LaPoF (space group P63/mmc) by hybrid DFT (HSE06) -> theoretical bandgap 1.3 eV